| Formula | Space group | Theory | Intraband plasma frequency [eV] | r.m.s. Fermi speed [×10⁵ m/s] | Electrical resistivity times electron MFP [×10⁻¹⁶ Ω m²] | Minimum plasma energy ħω_p [eV] | ω<sub>p</sub>,max [eV] | Resistivity–mean free path product along the best axis [×10⁻¹⁶ Ω m²] |
|---|---|---|---|---|---|---|---|---|
| monoclinic LaMnSi<sub>2</sub> | P2<sub>1</sub>/m, #11 | r²SCAN | 2.16 | 2.67 | 30.0 | 1.85 | 2.46 | 24.6 |
| MgPt | P4/mmm | r²SCAN | 7.40 | 13.0 | 11.9 | 7.01 | 8.14 | 9.47 |
| monoclinic La<sub>4</sub>IrPd<sub>2</sub> | C2/m, #12 | r²SCAN | 3.01 | 3.65 | 21.1 | 2.53 | 3.56 | 15.7 |
| monoclinic La<sub>3</sub>Ag<sub>2</sub>Sn<sub>4</sub> | C2/m, #12 | r²SCAN | 2.62 | 4.56 | 34.4 | 2.16 | 2.88 | 28.4 |